Calculated properties

r²SCAN+rVV10 run on triclinic C18H10Ca2CuO14 in P-1, triclinic finished: elastic constant (C24) = 18.6 GPa, elastic constant (C25) = -8.5 GPa, elastic constant (C26) = 4.7 GPa, elastic constant (C34) = 8.2 GPa, elastic constant (C35) = -8.8 GPa, elastic constant (C36) = -6.2 GPa
DFT-r2SCAN run on tetragonal Al2 Co1 Ir2 Pd1 Ti2 in P-4m2, tetragonal finished: elastic constant (C11) = 336 GPa, elastic constant (C12) = 101 GPa, elastic constant (C13) = 189 GPa, elastic constant (C33) = 251 GPa, elastic constant (C44) = 121 GPa, elastic constant (C66) = 41.1 GPa
DFT-r2SCAN run on cubic niobium ruthenium arsenide NbRuAs in F-43m, cubic finished: elastic constant (C11) = 279 GPa, elastic constant (C12) = 158 GPa, elastic constant (C44) = 84.6 GPa
DFT-r2SCAN run on EuRhIn2 in Cmcm finished: elastic constant (C44) = 36.6 GPa, elastic constant (C55) = 61.3 GPa, elastic constant (C66) = 22.5 GPa
DFT-r2SCAN run on rhombohedral intermetallic Y4ZnInAl2 in R-3m, rhombohedral finished: elastic constant (C11) = 134 GPa, elastic constant (C12) = 40.0 GPa, elastic constant (C13) = 21.1 GPa, elastic constant (C33) = 151 GPa, elastic constant (C44) = 33.7 GPa, elastic constant (C14) = -22.6 GPa
DFT-r2SCAN run on orthorhombic intermetallic ScZr2Au3 in Cmmm, orthorhombic finished: elastic constant (C11) = 190 GPa, elastic constant (C12) = 97.8 GPa, elastic constant (C13) = 105 GPa, elastic constant (C22) = 177 GPa, elastic constant (C23) = 113 GPa, elastic constant (C33) = 174 GPa
r²SCAN+rVV10 run on monoclinic S1 Se2 in P2_1, monoclinic finished: elastic constant (C11) = 19.6 GPa, elastic constant (C12) = 5.7 GPa, elastic constant (C13) = 10.5 GPa, elastic constant (C22) = 21.0 GPa, elastic constant (C23) = 11.2 GPa, elastic constant (C33) = 93.5 GPa
r²SCAN+rVV10 run on AlH5C6OCl2 in P-1 finished: elastic constant (C45) = -1.1 GPa, elastic constant (C46) = 0.4 GPa, elastic constant (C56) = -1.5 GPa
r²SCAN+U run on triclinic manganese indium fluoride MnIn2F6 in P-1, triclinic finished: elastic constant (C24) = 1.0 GPa, elastic constant (C25) = -7.8 GPa, elastic constant (C26) = -4.8 GPa, elastic constant (C34) = 3.0 GPa, elastic constant (C35) = -6.4 GPa, elastic constant (C36) = 5.7 GPa
r²SCAN+rVV10 run on monoclinic As5 La6 Te1 in C2/m, monoclinic finished: elastic constant (C11) = 123 GPa, elastic constant (C12) = 36.7 GPa, elastic constant (C13) = 50.9 GPa, elastic constant (C22) = 124 GPa, elastic constant (C23) = 50.8 GPa, elastic constant (C33) = 110 GPa
DFT-r2SCAN run on tetragonal lithium tantalum oxide Li4TaO5 in I4/m, tetragonal finished: elastic constant (C16) = -3.5 GPa
r²SCAN+rVV10 run on SrSn2I6 in C2/m finished: elastic constant (C11) = 20.7 GPa, elastic constant (C12) = 9.8 GPa, elastic constant (C13) = 10.4 GPa, elastic constant (C22) = 26.8 GPa, elastic constant (C23) = 9.1 GPa, elastic constant (C33) = 21.6 GPa
DFT-r2SCAN run on Ba2Ir2In in C2/c finished: elastic constant (C46) = 0.7 GPa
DFT-r2SCAN run on orthorhombic yttrium cobalt boride Y2CoB10 in Pbam, orthorhombic finished: elastic constant (C44) = 80.6 GPa, elastic constant (C55) = 79.8 GPa, elastic constant (C66) = 221 GPa
DFT-r2SCAN run on triclinic zirconium zinc nitride Zr6ZnN in P-1, triclinic finished: elastic constant (C24) = 23.2 GPa, elastic constant (C25) = -1.7 GPa, elastic constant (C26) = 0.3 GPa, elastic constant (C34) = 5.9 GPa, elastic constant (C35) = -9.7 GPa, elastic constant (C36) = 7.4 GPa
DFT-r2SCAN run on Y5Au4In in P4/mmm finished: elastic constant (C11) = 123 GPa, elastic constant (C12) = 66.6 GPa, elastic constant (C13) = 68.0 GPa, elastic constant (C33) = 116 GPa, elastic constant (C44) = 37.6 GPa, elastic constant (C66) = 37.7 GPa
DFT-r2SCAN run on double perovskite Sr2GdSbO6 finished: elastic constant (C46) = 6.5 GPa
DFT-r2SCAN run on cubic intermetallic HoCu4Au in F-43m, cubic finished: elastic constant (C11) = 200 GPa, elastic constant (C12) = 103 GPa, elastic constant (C44) = 43.8 GPa
DFT-r2SCAN run on monoclinic intermetallic YNiCu11 in C2/m, monoclinic finished: elastic constant (C46) = 1.3 GPa
DFT-r2SCAN run on monoclinic lithium barium tungsten nitride LiBa4W2N7 in P2/c, monoclinic finished: elastic constant (C46) = 1.5 GPa
DFT-r2SCAN run on 6-MnP4 in P-1, triclinic finished: elastic constant (C11) = 342 GPa, elastic constant (C12) = 84.4 GPa, elastic constant (C13) = 40.2 GPa, elastic constant (C22) = 313 GPa, elastic constant (C23) = 43.4 GPa, elastic constant (C33) = 313 GPa
DFT-r2SCAN run on rhombohedral niobium manganese germanide Nb2Mn3Ge in R-3m, rhombohedral finished: elastic constant (C11) = 266 GPa, elastic constant (C12) = 57.0 GPa, elastic constant (C13) = 49.0 GPa, elastic constant (C33) = 300 GPa, elastic constant (C44) = 101 GPa, elastic constant (C14) = -0.3 GPa
r²SCAN+rVV10 run on hexagonal lanthanum hafnium antimonide La3HfSb5 in P6_3/mcm, hexagonal finished: elastic constant (C11) = 118 GPa, elastic constant (C12) = 45.7 GPa, elastic constant (C13) = 36.4 GPa, elastic constant (C33) = 122 GPa, elastic constant (C44) = 36.6 GPa
DFT-r2SCAN run on K3VO(CO3)(O2)2 in Cm finished: elastic constant (C11) = 42.5 GPa, elastic constant (C12) = 18.4 GPa, elastic constant (C13) = 22.8 GPa, elastic constant (C22) = 58.2 GPa, elastic constant (C23) = 26.3 GPa, elastic constant (C33) = 57.5 GPa
r²SCAN+U run on rhombohedral F6 Ge1 Ni1 in R-3, rhombohedral finished: elastic constant (C11) = 82.0 GPa, elastic constant (C12) = -9.2 GPa, elastic constant (C13) = 36.0 GPa, elastic constant (C33) = 121 GPa, elastic constant (C44) = 62.3 GPa, elastic constant (C14) = -26.7 GPa
DFT-r2SCAN run on Ca2YAgS4 in P2/m finished: elastic constant (C11) = 122 GPa, elastic constant (C12) = 40.5 GPa, elastic constant (C13) = 48.6 GPa, elastic constant (C22) = 123 GPa, elastic constant (C23) = 42.8 GPa, elastic constant (C33) = 103 GPa
DFT-r2SCAN run on tetragonal intermetallic Sr8Mg in I4/mmm, tetragonal finished: elastic constant (C11) = 16.2 GPa, elastic constant (C12) = 11.5 GPa, elastic constant (C13) = 10.2 GPa, elastic constant (C33) = 21.4 GPa, elastic constant (C44) = 12.2 GPa, elastic constant (C66) = 14.4 GPa
r²SCAN+rVV10 run on triclinic C9H14O3 in P-1, triclinic finished: elastic constant (C44) = 4.7 GPa, elastic constant (C55) = 6.7 GPa, elastic constant (C66) = 6.9 GPa, elastic constant (C14) = 0.3 GPa, elastic constant (C15) = -5.3 GPa, elastic constant (C16) = 4.6 GPa
DFT-r2SCAN run on SrCaTi2O6 in Cmcm finished: elastic constant (C44) = 117 GPa, elastic constant (C55) = 117 GPa, elastic constant (C66) = 112 GPa
DFT-r2SCAN run on alpha-Zn3P2 finished: elastic constant (C11) = 138 GPa, elastic constant (C12) = 31.6 GPa, elastic constant (C13) = 52.9 GPa, elastic constant (C33) = 112 GPa, elastic constant (C44) = 44.3 GPa, elastic constant (C66) = 30.0 GPa
r²SCAN+rVV10 run on rhombohedral potassium yttrium indium chloride K2YInCl6 in R3, rhombohedral finished: elastic constant (C15) = -1.1 GPa
DFT-r2SCAN run on tetragonal intermetallic HfVSn in P4/nmm, tetragonal (remark: elastically unstable) finished: elastic constant (C11) = 123 GPa, elastic constant (C12) = 130 GPa, elastic constant (C13) = 86.7 GPa, elastic constant (C33) = 205 GPa, elastic constant (C44) = 68.0 GPa, elastic constant (C66) = 121 GPa